First-principles data

Formula & Symmetry & Method & Remark & Result \\
\hline
Tl$_{2}$O & R-3m, #166 & PBEsol & - & cell volume V (hexagonal axes) 403.0 Å³; number of atoms in the cell 18 \\
Zn$_{17}$ScLa$_{17}$GeSi$_{18}$ & Pmm2, #25 & LDA & - & cell volume V 1130 Å³; number of atoms in the cell 54; volume per atom 20.93 Å³ \\
InAlPSb & R3m & PBEsol & - & cell volume V (hexagonal axes) 324.4 Å³; number of formula units Z 3 \\
ordered Sc$_{0.25}$Al$_{0.75}$N & P-43m, #215 & MS2 & - & cell volume V (8 atoms) 91.47 Å³; volume per atom 11.43 Å³ \\
Co3In2B2 & Cmmm & MACE-MPA-0 (machine-learned potential) & - & cell volume V 165.3 Å³; number of atoms in the cell 14 \\
CoMgTe$_{2}$ & P-4m2, #115 & PBEsol & not the ground state & cell volume V 109.6 Å³; number of atoms in the cell 4; volume per atom 27.40 Å³ \\
HfTiAl2 & Cmmm & HSE06 & - & cell volume V 139.9 Å³; number of formula units Z 2 \\
Sn$_{2}$PbSrO$_{6}$ & I-42m, #121 & PBE & - & cell volume V 277.6 Å³; number of atoms in the cell 20 \\
PdNiFe$_{2}$ & Cmmm, #65 & EAM (force field) & - & cell volume V 100.1 Å³; number of atoms in the cell 8 \\
ZnBaSi & P-6m2, #187 & r2SCAN & - & cell volume V (3 atoms) 80.19 Å³; volume per atom 26.73 Å³ \\
Y$_{2}$K$_{2}$SO$_{3}$ & Pm, #6 & PBEsol & - & cell volume V (8 atoms) 146.7 Å³ \\
Al$_{2}$GaAs$_{2}$Sb & I-4m2, #119 & PET-OMat-S (machine-learned potential) & - & cell volume V 309.4 Å³; number of atoms in the cell 12 \\